DFT results

PET-OMat-S (machine-learned potential) gives ZnCdSe2 in No. 160 a cell volume (hexagonal axes) of 320.4 Å³ and a number of formula units Z of 3.
r2SCAN predicts that W3Re in No. 223 has a cell volume of 126.0 Å³ and a number of atoms in the cell of 8.
r²SCAN+D4 gives Bi2Ge2Po2Te3 in No. 156 a cell volume (Z = 1) of 290.1 Å³.
r2SCAN predicts that TiNb6In in No. 38 has a cell volume (16 atoms) of 292.4 Å³.
optB88-vdW predicts that Au2Ga2SbBi3 in No. 6 has a cell volume of 217.6 Å³ and a number of atoms in the cell of 8.
optPBE-vdW predicts that NbMoSSe3 in No. 156 has a cell volume of 129.7 Å³ and a number of atoms in the cell of 6.
r²SCAN+SOC gives Fr2AsIBr4 in I4mm a cell volume of 700.0 Å³ and a number of formula units Z of 2.
HSE06 gives La2FeIr4Ga3 in No. 115 (remark: not the ground state) a cell volume of 187.9 Å³ and a number of formula units Z of 1.
r2SCAN gives WMoRu5Ir in No. 38 a cell volume (Z = 2) of 225.0 Å³.
PBEsol gives Zn3GeS2Se2 in No. 65 a cell volume (16 atoms) of 285.3 Å³ and a volume per atom of 17.83 Å³.
r²SCAN+rVV10 gives LiZr3Co3SnBi2 in No. 156 a cell volume (10 atoms) of 177.9 Å³.
BLYP predicts that NiAs-type PtSn has a cell volume of 89.08 Å³ and a number of atoms in the cell of 4.
MS1 gives BeCdSeTe in No. 156 a cell volume of 102.5 Å³, a number of atoms in the cell of 4 and a volume per atom of 25.62 Å³.
r2SCAN predicts that CaLa3Mg5 in No. 164 has a cell volume of 1094 Å³ and a number of formula units Z of 4.
PBEsol predicts that Mg3Se2Te in P3m1 has a cell volume (6 atoms) of 170.4 Å³ and a volume per atom of 28.40 Å³.
r²SCAN+rVV10 predicts that ZnIn16Al14SiP32 in No. 1 has a cell volume (Z = 1) of 1447 Å³ and a volume per atom of 22.61 Å³.
GFN1-xTB (tight binding) predicts that Zr2WMoS8 in No. 156 (remark: doubtful: it relaxed to a cell whose proportions differ from the given one's by over 8%) has a cell volume of 230.9 Å³ and a number of formula units Z of 1.
HISS gives Hf6ZrTiRh4 in No. 107 a cell volume (24 atoms) of 437.7 Å³.
r2SCAN predicts that CePt2O6 in No. 162 has a cell volume of 114.5 Å³ and a number of formula units Z of 1.
r²SCAN+U+rVV10 predicts that Fe2OCl4 in No. 12 has a cell volume (14 atoms) of 285.9 Å³ and a volume per atom of 20.42 Å³.
r2SCAN predicts that Fe2Co3Pt2Ni in No. 25 has a cell volume (Z = 1) of 98.64 Å³ and a volume per atom of 12.33 Å³.
MACE-MPA-0 (machine-learned potential) gives GeSnSi2O8 in No. 71 a cell volume (24 atoms) of 229.5 Å³ and a volume per atom of 9.564 Å³.
PBEsol gives coesite (SiO2) in C2/c a cell volume (Z = 16) of 555.6 Å³ and a volume per atom of 11.57 Å³.
r2SCAN predicts that Ba2ReO3N in No. 71 has a cell volume of 214.3 Å³ and a number of atoms in the cell of 14.
PBE predicts that TaMnSi in No. 189 has a cell volume (Z = 3) of 124.3 Å³.
r2SCAN gives La4RhSn in No. 15 a cell volume (24 atoms) of 763.0 Å³.
PBEsol gives LiAl7O2N6 in No. 10 a cell volume of 333.4 Å³, a number of atoms in the cell of 32 and a volume per atom of 10.42 Å³.
PBEsol gives PbCeTeO6 in No. 19 a cell volume of 518.0 Å³ and a number of atoms in the cell of 36.
r2SCAN predicts that La2ZrZn in No. 99 has a cell volume (Z = 1) of 108.7 Å³.
r2SCAN predicts that KNaLaBiO5 in P4/nmm has a cell volume of 298.1 Å³ and a number of formula units Z of 2.
r²SCAN+U predicts that Ba2CoInO5 in No. 4 has a cell volume (18 atoms) of 284.2 Å³ and a volume per atom of 15.79 Å³.
PET-OMAD-S (machine-learned potential) predicts that WGeSi in No. 107 has a cell volume (Z = 2) of 84.82 Å³ and a volume per atom of 14.14 Å³.